Computed values

formula & space group & measured & functional & B$_0$ [GPa] \\
\hline
Tm2Mn3Ge5 & P4/mnc & - & DFT (r2SCAN) & 81 \\
Hf$_2$Sb$_3$Sc$_3$ & P6$_3$/mcm & - & DFT (r2SCAN) & 96 \\
Ba$_6$P$_3$Sb & P2$_1$/m & - & r²SCAN+rVV10 & 30 \\
Ca$_6$HfSSe$_7$ & I4mm & - & MACE-MPA-0 (machine-learned potential) & 43 \\
Sc3CO2 & Immm & - & DFT (r2SCAN) & 182 \\
Al2BiSb & I-42d & - & r²SCAN+rVV10 & 52 \\
F$_3$Sr & Cmcm & - & DFT (r2SCAN) & 64 \\
AsPd$_5$Zn & P4/mmm & - & DFT (r2SCAN) & 164 \\
CGe$_3$ & P3m1 & - & GFN1-xTB (tight binding) & 95 \\
CdGaPS & R3m & - & DFT (r2SCAN) & 72 \\
AlCdCuTe$_3$ & Cm & - & r²SCAN+rVV10 & 52 \\
NbPtSe$_4$ & P2/m & - & rVV10 & 40 \\
C$_8$H$_{10}$CoN$_4$O$_6$S$_2$ & P$\bar{1}$ & - & r²SCAN+rVV10 & 34 \\
As$_4$Co$_3$CrGa$_4$O$_{12}$Sr$_8$ & P$\bar{4}$2m & - & DFT (r2SCAN) & 94 \\
TmPd2Si2 & I4/mmm & - & DFT (r2SCAN) & 146 \\
N$_3$Y$_2$Zr$_2$ & R$\bar{3}$m & - & DFT-PBEsol & 146 \\
S$_5$Sc$_6$Se & C2/m & - & DFT (r2SCAN) & 102 \\
C$_4$H$_{10}$O$_6$Zn & C2/c & - & r²SCAN+rVV10 & 19 \\
CuN$_2$Sr$_8$ & C2/m & - & r²SCAN+rVV10 & 12 \\
C$_5$TaTi$_2$W$_2$ & R$\bar{3}$m & - & DFT (r2SCAN) & 327 \\
NbSn$_2$ & Fddd & - & DFT-PBEsol & 109 \\
Cu$_4$ZnZr$_5$ & P4/mmm & - & DFT (r2SCAN) & 120 \\
CeIr$_5$ & P6/mmm & - & DFT (r2SCAN) & 253 \\
AlNiScZn & F$\bar{4}$3m & - & DFT (r2SCAN) & 120 \\
BaO$_6$Ta$_2$ & Pbam & - & DFT (r2SCAN) & 137 \\
Sc2HfZnN & P4/mmm & - & PET-OMat-S (machine-learned potential) & 119 \\
β-FeP$_4$ & - & - & DFT (r2SCAN) & 147 \\
NbPt & Pmma & - & PET-OMAD-S (machine-learned potential) & 225 \\
S$_2$SnZn & P6$_3$mc & - & rVV10 & 40 \\
AgBa$_2$Cu & R3m & - & HISS & 16 \\
Bi$_2$Sr$_6$Zn & P$\bar{6}$2m & - & r²SCAN+rVV10 & 26 \\
CsCl-type BrTl & - & bulk modulus = 22.5 GPa (298 K, adiabatic) & rev-vdW-DF2 & 24 \\